| formula | space group | method | result |
|---|---|---|---|
| Mg2Zr2Pd3 | R3m, no. 160 | r²SCAN | cell volume (hexagonal axes) 398.4 Å³; number of formula units Z 3; volume per atom 18.97 Å³ |
| LiHf3N4 | I-43m, no. 217 | r²SCAN | cell volume (Z = 8) 726.4 Å³ |
| MgRuO3 | R-3, no. 148 | SevenNet-l3i5 (machine-learned potential) | cell volume (hexagonal axes, Z = 6) 324.6 Å³ |
| Pb2SnHg2Te5 | R3m | SevenNet-l3i5 (machine-learned potential) | cell volume (hexagonal axes, 30 atoms) 972.1 Å³; volume per atom 32.40 Å³ |
| C8H7SbO2 | P21, no. 4 | r²SCAN+D3(BJ) | cell volume (Z = 2) 423.1 Å³ |
| Si10GeC | Cm, no. 8 | HSE | cell volume (24 atoms) 442.0 Å³; volume per atom 18.42 Å³ |
| Co3PdPt2 | Amm2, no. 38 | r²SCAN | cell volume (12 atoms) 158.6 Å³ |
| TiMnSi | Pnma, no. 62 | r²SCAN | cell volume (12 atoms) 169.8 Å³ |